At the r²SCAN level, NaPt3B [P6/mmm] shows a Re ε_r at 633 nm wavelength of -9.4 and an absorptive part ε_2 of the complex permittivity for 633 nm light of 18. At the r²SCAN level, Ti2MoNi [P4/mmm] shows a Re ε_r at 633 nm wavelength of 8.1 and an absorptive part ε_2 of the complex permittivity for 633 nm light of 34.